intermetallic GdNbPt6 [Fm-3m]; r²SCAN; cell volume 526.7 Å³; number of atoms in the cell 32; volume per atom 16.46 Å³
intermetallic Zr3Nb3Ir2 [R32]; MACE-MPA-0 (machine-learned potential); cell volume (hexagonal axes) 445.9 Å³; number of atoms in the cell 24